DFT results

Calculations on ReO3 [P4_2/mnm] with PBE yield a conventional cell volume (Z = 4) of 190.6 Å³ and a volume per atom of 11.91 Å³. With LDA, we obtain for CsTmCdTe3 [Cmcm] a conventional cell volume (24 atoms) of 812.4 Å³ and a volume per atom of 33.85 Å³. Calculations on V2WRu [Fm-3m] with r2SCAN yield a conventional cell volume of 221.6 Å³ and a number of formula units Z of 4. With r2SCAN, we obtain for Cs4CdGa12Bi6P4 [I-43m] a conventional cell volume (Z = 2) of 1452 Å³. With PBEsol, we obtain for Cu2HgSiSe2Te2 [Fmm2] a conventional cell volume of 788.8 Å³ and a number of atoms in the cell of 32. Calculations on YAgSe2 [P3m1] with SCAN+rVV10 yield a conventional cell volume of 103.5 Å³, a number of formula units Z of 1 and a volume per atom of 25.88 Å³. Calculations on ordered RbCd0.5Zn0.5As [P-6m2] with LDA yield a conventional cell volume (6 atoms) of 170.2 Å³. With PBEsol, we obtain for Ti4SiC2 [Cmcm] a conventional cell volume of 347.9 Å³ and a number of formula units Z of 4. With r2SCAN, we obtain for Tl2CdPbS4 [P4_2/mcm] a conventional cell volume (Z = 2) of 405.4 Å³ and a volume per atom of 25.34 Å³. Calculations on GaVO4 [P2/c] with PBEsol yield a conventional cell volume of 115.4 Å³ and a number of formula units Z of 2. With r2SCAN+rVV10, we obtain for SmHfF7 [P21] a conventional cell volume of 281.0 Å³ and a number of atoms in the cell of 18. With r2SCAN, we obtain for CoCl2·2H2O [C2/m] a conventional cell volume of 414.7 Å³, a number of formula units Z of 4 and a volume per atom of 11.52 Å³. Calculations on In3AlP3Sb [Amm2] with r2SCAN yield a conventional cell volume of 424.3 Å³ and a number of formula units Z of 2. With PET-MAD-S 1.6 (machine-learned potential), we obtain for TiPtSi2 [Pmn2_1] a conventional cell volume (Z = 2) of 123.6 Å³. With r2SCAN, we obtain for CuSn4 [P3_121] a conventional cell volume of 366.8 Å³, a number of atoms in the cell of 15 and a volume per atom of 24.45 Å³. Calculations on Ba10InAl10Sn [Pmm2] with PBEsol yield a conventional cell volume (Z = 1) of 686.1 Å³ and a volume per atom of 31.19 Å³.